Simulation summary

| Compound | Symmetry | Method | Result |
|---|---|---|---|
| NbV2Si6 | C222 | PET-OMat-S (machine-learned potential) | volume of the conventional unit cell (18 atoms) 243.6 Å³; volume per atom 13.53 Å³ |
| MoNi4 | R-3m | PBEsol | unit cell volume (hexagonal axes) 173.1 Å³; number of formula units Z 3 |
| Zn2SiTe4 | I-42m | r²SCAN+rVV10 | cell volume 416.9 Å³; number of atoms in the cell 14 |
| Co4AlSi3Ge4 | I-42m | vdW-DF3-opt2 | cell volume V (24 atoms) 334.9 Å³ |
| La3BeScS7 | P63 | HSE06 | unit cell volume (24 atoms) 551.8 Å³ |
| RbKZrBr6 | P-31c | r²SCAN+rVV10 | volume of the unit cell (Z = 2) 685.1 Å³; volume per atom 38.06 Å³ |
| Sc6Ir3NiPd2 | Cmmm | HSE06 | conventional cell volume (24 atoms) 405.2 Å³ |
| Ta6W2Ir | R-3 | r²SCAN | volume of the conventional unit cell (hexagonal axes, Z = 3) 456.8 Å³ |
| TiSi3C4 | P3m1 | TM | cell volume 87.39 Å³; number of formula units Z 1 |
| Pb5HgSSe5 | R3 | PET-MAD-S 1.6 (machine-learned potential) | volume of the conventional unit cell (hexagonal axes, Z = 3) 1241 Å³; volume per atom 34.46 Å³ |
| Sr5N2S2 | C2/m | r²SCAN+rVV10 | volume of the conventional unit cell (18 atoms) 447.5 Å³ |
| In3NSb2 | P3m1 | r²SCAN | cell volume (12 atoms) 336.7 Å³ |
| Li4SrSe2I2 | P4/mmm | PBEsol | conventional cell volume (Z = 1) 247.2 Å³ |
| Sc4Ti2MgZnN2 | I4/mmm | MACE-MPA-0 (machine-learned potential) | unit-cell volume 334.6 Å³; number of formula units Z 2; volume per atom 16.73 Å³ |
| Cu2HgGeS2Te2 | C2 | PBEsol | volume of the conventional unit cell (16 atoms) 374.4 Å³; volume per atom 23.40 Å³ |
| In2O3 | P-4m2 | r²SCAN | unit cell volume (Z = 1) 70.33 Å³ |
| anti-CdI2-type Ti2O | - | BEEF-vdW | unit cell volume 37.11 Å³; number of formula units Z 1 |
| SrMn2Sb2 | P-3m1 | r²SCAN+rVV10 | volume of the unit cell (Z = 1) 138.9 Å³ |
| half-Heusler ZrCoSb | - | r²SCAN | unit-cell volume 223.2 Å³; number of formula units Z 4 |
| Ru2GeO | R3m | r²SCAN | unit-cell volume (hexagonal axes, 12 atoms) 158.6 Å³ |
| Ga | Cmmm | r²SCAN | volume of the conventional unit cell 179.7 Å³; number of atoms in the cell 10 |
| Al12SbP3As8 | Cm | PBE | volume of the unit cell (48 atoms) 1119 Å³ |
| Sc6NiRu2Ir3 | C2/m | CHGNet 0.3.0 (machine-learned potential) | unit-cell volume (24 atoms) 399.3 Å³; volume per atom 16.64 Å³ |
| NaAuS2 | C2/m | PBEsol | volume of the conventional unit cell (8 atoms) 180.6 Å³ |
| LiAsO2 | P3m1 | PBE+D3(BJ) | volume of the unit cell (Z = 1) 51.83 Å³ |
| Sc4Rh2AgIn | R-3m | r²SCAN | cell volume (hexagonal axes) 449.8 Å³; number of atoms in the cell 24 |
| Ca4Cd2AsPSb2 | Cm | PET-OMAD-S (machine-learned potential) | unit cell volume 527.2 Å³; number of formula units Z 2; volume per atom 26.36 Å³ |
| TiVGa5 | Pmc21 | PBE | unit cell volume (14 atoms) 226.2 Å³ |
| BaSeO3 | P21/m | HSE06 | unit cell volume 176.8 Å³; number of atoms in the cell 10; volume per atom 17.68 Å³ |
| YPd4Zn8 | I4/mmm | r²SCAN | unit cell volume 407.7 Å³; number of formula units Z 2; volume per atom 15.68 Å³ |
| scheelite-type CaMoO4 | - | HSE06 | unit cell volume 315.6 Å³; number of formula units Z 4 |
| TaBO4 | I41/amd | HSE06 | conventional cell volume 211.2 Å³; number of atoms in the cell 24 |